First-principles data

According to derived from the RPA on formation and cohesion (on r²SCAN's orbitals), Al2SnO5 [#63] has a random-phase approximation (RPA) formation energy E_f normalized per O atom of -4.43 eV.